Calculated properties

crystal	symmetry	functional	result
SnSi₇	I4̄2m, no. 121	r2SCAN+rVV10	cell volume V (16 atoms) 345.0 Å³
Ta₂SnKO₆	Fm3̄m, no. 225	PBEsol	unit cell volume 514.7 Å³; number of atoms in the cell 40
B2 CsBr	-	PBE	cell volume V 84.82 Å³; number of formula units Z 1; volume per atom 42.41 Å³
TlCu₂Te₂	I4/mmm, no. 139	MACE-MPA-0 (machine-learned potential)	unit cell volume (10 atoms) 256.3 Å³
TlSbTe2	P21/c	r2SCAN+rVV10	volume of the unit cell 1088 Å³; number of formula units Z 8
LiMnSO₅H	P2₁/c, no. 14	r2SCAN+U	unit cell volume 381.6 Å³; number of atoms in the cell 36; volume per atom 10.60 Å³
ZnBeTeS	Cm, no. 8	r2SCAN	volume of the unit cell (Z = 4) 334.8 Å³
NiCa₂Ge₃	Fmmm, no. 69	r2SCAN	unit cell volume 1014 Å³; number of atoms in the cell 48
MoWTa	Fmm2, no. 42	PBEsol	conventional cell volume (12 atoms) 193.6 Å³
Nb₃TaP₄	C2, no. 5	PBEsol	unit cell volume 248.5 Å³; number of formula units Z 2
Al₅P₂As₃	Imm2, no. 44	PET-MAD-S 1.6 (machine-learned potential)	unit cell volume (20 atoms) 438.6 Å³; volume per atom 21.93 Å³
PtRh₂	P3̄m1, no. 164	SevenNet-l3i5 (machine-learned potential)	unit cell volume 44.17 Å³; number of formula units Z 1